Mg3Ag4 in I4/mmm, tetragonal by DFT-r2SCAN -> formation energy -0.1 eV per atom
Au6Ge2Bi in C2/m, monoclinic by DFT-r2SCAN -> formation energy 0.1 eV per atom
oP10-chromium tetraboride by DFT (LDA) (remark: doubtful: it includes the strain energy of another functional's geometry) -> formation energy -0.3 eV per atom
NbV4Ru5 in P4/mmm, tetragonal by DFT-r2SCAN -> formation energy -0.3 eV per atom
Ag6CdF12 in R-3, rhombohedral by DFT-r2SCAN -> formation energy -1.4 eV per atom
ordered Sn0.75Si0.25O2 in P3, trigonal by SevenNet-0 (machine-learned potential) -> formation energy -1.7 eV per atom
MoFeSi2 in P21 by DFT-r2SCAN -> formation energy -0.2 eV per atom
Cu2AuGaS4 in I-42m, tetragonal by DFT-r2SCAN -> formation energy -0.4 eV per atom
VCoNi6 in Amm2, orthorhombic by DFT-r2SCAN -> formation energy -0.1 eV per atom
MnCoZn2 in P4/mmm, tetragonal by DFT-PBEsol -> formation energy 0.0 eV per atom
MnGa2 in P4/mmm, tetragonal by PET-OMat-S (machine-learned potential) -> formation energy -0.2 eV per atom
CaAuScSe3 in P21/m, monoclinic by DFT-r2SCAN -> formation energy -1.5 eV per atom
BaCaH4 in P-1 by DFT-r2SCAN -> formation energy -0.6 eV per atom
HfTeSe in C2/m by r²SCAN+D3(BJ) -> formation energy -1.3 eV per atom
PbCa3O4 in Pm-3m by RPA@r²SCAN -> formation energy -2.6 eV per atom
SnVS4 in R3m, rhombohedral by optB88-vdW -> formation energy -0.7 eV per atom
LaY2In3O9 in P63, hexagonal by DFT-HSE06 -> formation energy -2.6 eV per atom
LaRhGeSi in P21/m, monoclinic by DFT-r2SCAN -> formation energy -1.0 eV per atom
ZrGaGe in I41/amd, tetragonal by DFT-r2SCAN -> formation energy -0.6 eV per atom
aluminium triiodide in P21/c, monoclinic by HSE06, corrected for spin-orbit coupling -> formation energy -0.8 eV per atom; vs observed: formation enthalpy = -75.2 kcal/mol (298 K)
ordered Cd0.4Mg0.6Se in I-4m2, tetragonal by PET-OMat-S+D3(BJ) (machine-learned potential) -> formation energy -1.0 eV per atom
LaCu3Si in Cmcm, orthorhombic by DFT-r2SCAN -> formation energy -0.4 eV per atom
As2S1.875O1.125 in P21/c, random alloy by r²SCAN+rVV10 (remark: The cell didn't keep the structure that is given, since its atoms moved up to 1.7 Å from their sites and it was strained by 7%, so its values are those of a distorted form) -> formation energy -0.5 eV per atom
SiAs in Cmc21 by r²SCAN+rVV10 -> formation energy -0.1 eV per atom